First-principles data

[rVV10] AsOI [P-1]: cell volume V (6 atoms) = 152.4 Å³
[PBEsol] ZrTiSiGe [Pm, monoclinic]: unit-cell volume = 131.7 Å³, number of formula units Z = 2
[PET-OMat-S (machine-learned potential)] Pt2Ni2Ge3Si [Pm, monoclinic]: volume of the unit cell = 119.8 Å³, number of formula units Z = 1, volume per atom = 14.98 Å³
[MS-B86bl] Pd7Pb [I4/mmm, tetragonal]: volume of the unit cell (16 atoms) = 250.9 Å³